[r²SCAN+rVV10] Hf0.48Al0.4Zr0.12O1.8 glass (remark: a learned potential made the glass; this method failed its lab check; its conductivities tend to be low): thermal conductivity at room temperature from Allen-Feldman theory = 0.908 W/m-K, Dth at room temperature = 0.354 mm²/s
[r²SCAN+rVV10] Na2O–K2O–BaO–Al2O3–SiO2–P2O5 glass (9.2 mol% Na2O, 10.9 mol% K2O, 12.3 mol% BaO, 8.1 mol% Al2O3, 2.4 mol% SiO2, 57.2 mol% P2O5) (remark: a learned potential made the glass; this method failed its lab check; its conductivities tend to be low): thermal conductivity at room temperature from Allen-Feldman theory = 0.458 W/m-K, Dth at room temperature = 0.246 mm²/s
[r²SCAN+rVV10] Ge0.25As0.24Te0.51 glass (remark: a learned potential made the glass; this method failed its lab check; its conductivities tend to be low): thermal conductivity at room temperature from Allen-Feldman theory = 0.134 W/m-K, Dth at room temperature = 0.107 mm²/s
[r²SCAN+rVV10] Nb0.38Ti0.28W0.18Zr0.16O2.37 glass (remark: a learned potential made the glass; this method failed its lab check; its conductivities tend to be low): thermal conductivity at room temperature from Allen-Feldman theory = 0.742 W/m-K, Dth at room temperature = 0.345 mm²/s
[r²SCAN+rVV10] As0.29Sb0.2Te0.51 glass (remark: a learned potential made the glass; this method failed its lab check; its conductivities tend to be low): thermal conductivity at room temperature from Allen-Feldman theory = 0.139 W/m-K, Dth at room temperature = 0.114 mm²/s
[r²SCAN+rVV10] ZrMgSrOxNy glass (Zr:Mg:Sr = 80:12:8, O:N = 83:17) (remark: a learned potential made the glass; this method failed its lab check; its conductivities tend to be low): thermal conductivity at room temperature from Allen-Feldman theory = 0.947 W/m-K, Dth at room temperature = 0.393 mm²/s
[r²SCAN+rVV10] Si0.72La0.28O1.86 glass (remark: a learned potential made the glass; this method failed its lab check; its conductivities tend to be low): thermal conductivity at room temperature from Allen-Feldman theory = 0.649 W/m-K, Dth at room temperature = 0.349 mm²/s
[r²SCAN+rVV10] Ti0.85Pb0.15O1.85 glass (remark: a learned potential made the glass; this method failed its lab check; its conductivities tend to be low): thermal conductivity at room temperature from Allen-Feldman theory = 0.995 W/m-K, Dth at room temperature = 0.393 mm²/s
[r²SCAN+rVV10] Si–B–C–H glass (62 at.% Si, 18 at.% B, 5 at.% C and 15 at.% H, mass density 2.402 g cm⁻³) (remark: a learned potential made the glass; this method failed its lab check; its conductivities tend to be low): thermal conductivity at room temperature from Allen-Feldman theory = 0.695 W/m-K, Dth at room temperature = 0.352 mm²/s
[r²SCAN+rVV10] In0.09Se0.91 glass (remark: a learned potential made the glass; this method failed its lab check; its conductivities tend to be low): thermal conductivity at room temperature from Allen-Feldman theory = 0.136 W/m-K, Dth at room temperature = 0.104 mm²/s
[r²SCAN+rVV10] Zn0.63Al0.22W0.1Mg0.05O1.31 glass (remark: a learned potential made the glass; this method failed its lab check; its conductivities tend to be low): thermal conductivity at room temperature from Allen-Feldman theory = 0.734 W/m-K, Dth at room temperature = 0.284 mm²/s
[r²SCAN+rVV10] Si0.63Li0.25Na0.12O1.445 glass (remark: a learned potential made the glass; this method failed its lab check; its conductivities tend to be low): thermal conductivity at room temperature from Allen-Feldman theory = 0.925 W/m-K, Dth at room temperature = 0.470 mm²/s